{"formula": "monoclinic Cd2HgZnSe4", "sg": "Pm, #6", "xc": "Stillinger-Weber (force field)", "unit cell volume [Å³]": 211.9, "number of formula units Z": 1}
{"formula": "monteponite (cadmium oxide)", "xc": "PET-OMAD-S (machine-learned potential)", "volume of the unit cell [Å³]": 103.7, "number of atoms in the cell": 8}
{"formula": "monoclinic TiWN", "sg": "Cm, #8", "xc": "AM05", "unit cell volume (18 atoms) [Å³]": 213.6}
{"formula": "tetragonal K2NiPdF6", "sg": "P4/mbm, #127", "xc": "r2SCAN+U", "cell volume [Å³]": 279.6, "number of atoms in the cell": 20}
{"formula": "monoclinic Ag6Al", "sg": "C2/m, #12", "xc": "SG4", "cell volume V (14 atoms) [Å³]": 229.8}
{"formula": "orthorhombic Ba2La2SbAs", "sg": "Cmcm, #63", "xc": "PBEsol", "remark": "doubtful: it relaxed to a cell whose proportions differ from the given one's by over 8%", "unit cell volume [Å³]": 823.0, "number of formula units Z": 4}
{"formula": "orthorhombic K5InSe4", "sg": "Pbca, #61", "xc": "r2SCAN+rVV10", "unit cell volume (Z = 8) [Å³]": 2955}
{"formula": "monoclinic C32H16O6", "sg": "P2_1/c, #14", "xc": "HSE06+D3(BJ)", "remark": "doubtful: the cell isn't fully relaxed", "volume of the unit cell [Å³]": 1102, "number of formula units Z": 2, "volume per atom [Å³]": 10.21}
{"formula": "rhombohedral Hg4ZnSeTe4", "sg": "R3m, #160", "xc": "r²SCAN", "conventional cell volume (hexagonal axes) [Å³]": 986.4, "number of atoms in the cell": 30}
{"formula": "SnGeSe4", "sg": "P-42c", "xc": "LDA", "unit cell volume [Å³]": 320.1, "number of atoms in the cell": 12}
{"formula": "orthorhombic MgPt4Ni2Pd2", "sg": "Imm2, #44", "xc": "vdW-DF2", "remark": "doubtful", "cell volume V [Å³]": 288.3, "number of atoms in the cell": 18}
{"formula": "orthorhombic Pb2CdS3", "sg": "Immm, #71", "xc": "r²SCAN", "volume of the unit cell [Å³]": 294.3, "number of atoms in the cell": 12}
{"formula": "cubic ThScIn6", "sg": "Fm-3m, #225", "xc": "r2SCAN+rVV10", "unit cell volume [Å³]": 785.3, "number of atoms in the cell": 32}
{"formula": "orthorhombic silicon carbide", "sg": "Pmm2, #25", "xc": "GFN1-xTB (tight binding)", "unit cell volume (Z = 4) [Å³]": 90.81, "volume per atom [Å³]": 11.35}
{"formula": "trigonal MoIr2Si2", "sg": "P-3m1, #164", "xc": "PBEsol", "cell volume V (5 atoms) [Å³]": 72.87, "volume per atom [Å³]": 14.57}
{"formula": "monoclinic LaEuAl3O7", "sg": "P2_1, #4", "xc": "r²SCAN", "unit cell volume (24 atoms) [Å³]": 325.0}